Calculated properties

formula  space group  system  functional  remark  result
MnCuAuZn  #216  -  DFT-r2SCAN  -  closest Cu–Zn contact distance 2.66 Å; closest Mn–Au contact distance 2.66 Å; closest Mn–Cu contact distance 2.66 Å
Ba₂ZnCl₆  #14  -  r2SCAN+rVV10  -  formation enthalpy -2.48 eV per atom
Cd₂ZnO₃  #44  Li-for-Zn substitution (Li_Zn), in the growth regime where the defect forms most readily  r2SCAN with HSE06 band edges  -  formation energy at the VBM for charge state +1 1.66 eV; formation energy at the VBM for charge state -1 2.14 eV
CeBi₂Cu₂O₄S₂  #139  -  DFT-r2SCAN  -  electric field gradient V_zz at Bi -12.2 ×10²¹ V/m²; η_Q(Bi) 0.04; absolute value of the nuclear quadrupole coupling constant of bismuth 124 MHz; position of the highest-frequency peak in the bismuth NQR spectrum 20.7 MHz; electric field gradient V_zz at Cu 0.82 ×10²¹ V/m²; η_Q(Cu) 0.14
Ca2Ni2GaC  Immm  -  DFT-r2SCAN  -  Im ε_inter at ħω = 0.5 eV 24; Im ε_inter at ħω = 0.75 eV 14; Im ε_inter at ħω = 1 eV 12; Im ε_inter at ħω = 1.25 eV 11; Im ε_inter at ħω = 1.5 eV 12; Im ε_inter at ħω = 2 eV 15
Sc₂PdZn  #225  -  rev-vdW-DF2  -  average DOS within approximately ±0.2 eV of the Fermi level 0.650 states/eV per atom; mean magnitude of the group velocity on the Fermi surface 4.446 10⁵ m/s; G_Hill 39.59 GPa; VRH-averaged elastic modulus E 104.7 GPa; single-crystal elastic constant C11 136.3 GPa; single-crystal elastic constant C12 78.83 GPa
Ni₃Zn₂Sb  #164  -  DFT-r2SCAN  metallic, and in good metals electrons carry most of the heat  Pugh's ductility index (B/G) 4.19; speed of longitudinal sound waves 4.69 km/s; transverse sound velocity 2.00 km/s; mean sound speed 2.26 km/s; Θ_D 286 K; minimum lattice thermal conductivity κ_min 0.88 W/(m·K)
RbCrOsO₆  #149  -  DFT-r2SCAN  -  m* of holes parallel to the (001) plane 2.0 m_e
Tl₂ReF₆  #164  -  DFT-r2SCAN  -  average partial charge on thallium by Bader partitioning 0.92 e; average partial charge on rhenium by Bader partitioning 2.51 e; average partial charge on fluorine by Bader partitioning -0.72 e
Ba3MnSb2O9  C2/c  -  r2SCAN+U  -  max. phonon frequency 738 cm^-1; phonon band centre 295 cm^-1; Debye temperature from the mean lattice vibrational frequency 567 K; largest phonon band gap 22 cm^-1; vibrational zero-point energy 55.0 meV per atom; heat capacity per unit mass at constant volume and 298 K 0.358 J/g·K
Sr3S2Te  P-3m1  -  TASK  -  calculated VBM–CBM gap 2.96 eV
Fe₃CrSb₂(PO₄)₆  #146  -  r2SCAN+U  -  ΔE_hull 41 meV per atom; theoretical density 3.65 g/cc; formation energy with SOC -2.175 eV per atom
IrSbTe  #198  conduction electrons  r2SCAN with spin–orbit coupling  The undoped crystal's own electrons and holes change the coefficient by 10 μV/K or more up to 10¹⁹ per cm³ at 900 K, and the second set's often at heavier doping and lower temperature too. Those values hang on the gap, and on giving electrons and holes the same relaxation time. r2SCAN usually makes a gap too narrow. HSE06 gives these bands a gap of 1.22 eV  maximum PF/τ at 300 K 5.1 ×10¹⁰ W/(m K² s); maximum PF/τ at 600 K 25 ×10¹⁰ W/(m K² s); maximum PF/τ at 900 K 54 ×10¹⁰ W/(m K² s)
Pt₃Ge₂  #63  -  DFT-r2SCAN  -  density of states at the Fermi level 0.36 per eV per atom
SrPtP  #198  -  DFT-r2SCAN  -  density of states at the Fermi level with spin-orbit coupling 0.20 per eV per atom
YCuGeS₃  #11  -  DFT-PBEsol  -  lowest optical-branch frequency at the BZ center (negative for an imaginary mode) 59.26 cm^-1
xenotime terbium(III) phosphate  -  H interstitial (Hᵢ), in the growth regime where the defect forms most readily  r2SCAN with HSE06 band edges  -  formation energy at the VBM for charge state +1 -1.75 eV; formation energy at the VBM for charge state 0 3.65 eV; formation energy at the VBM for charge state -1 7.74 eV
Cs₃AgF₇  #127  -  DFT-r2SCAN  -  closest Ag–F contact distance 1.90 Å; closest Cs–F contact distance 2.92 Å
Y₂SnP  #166  -  r2SCAN+rVV10  -  bandgap calculated with spin–orbit coupling (SOC) 0.00 eV
Ba4TiAs4  P42/nmc  -  r2SCAN+rVV10 shifted to the HSE06 gap  -  refractive index at 589 nm (E ⊥ c) 3.64; index of refraction along c at a wavelength of 589 nm 4.12
B₂N₂Se  #1  -  an estimate of the branch point (r2SCAN)  -  branch-point energy relative to the valence band maximum 1.20 eV
La₂PtBiSb  #187  -  r2SCAN+D4  -  formation enthalpy -1.18 eV per atom
Ta3Mo  Immm  -  DFT-PBEsol  -  lowest optical-branch frequency at the BZ center (negative for an imaginary mode) 130.3 cm^-1
ScAlO3 perovskite  Pnma  interstitial O  r2SCAN with HSE06 band edges  further charges may be stable  (+/0) defect level above the top of the valence band 1.08 eV; (+/0) defect level below the bottom of the conduction band 5.49 eV; (0/2−) defect level above the top of the valence band 3.54 eV; (0/2−) defect level below the bottom of the conduction band 3.03 eV